DFT results

At the r2SCAN+rVV10 level, Au2BrI (I41md, No. 109) shows a magnetic moment of 0.00 μB/formula unit.
At the DFT-r2SCAN level, Hf4Pd (I4/mmm, No. 139) shows a magnetic moment per formula unit of 0.00 μB.